Computed values

1. Pd$_{2}$TeSe$_{2}$ (P2$_{1}$/m): r²SCAN unit cell volume (10 atoms) 225.5 Å³, volume per atom 22.55 Å³